MgVSi<sub>2</sub>O<sub>6</sub> (C2/c) / r²SCAN with spin–orbit coupling / orbital moment μ<sub>L</sub> of V for b-axis magnetisation -0.024 μ_B
Mn2Fe21B6 (Fm-3m) / r²SCAN with spin–orbit coupling / orbital moment μ<sub>L</sub> of Mn for spins parallel to the a axis 0.008 μ_B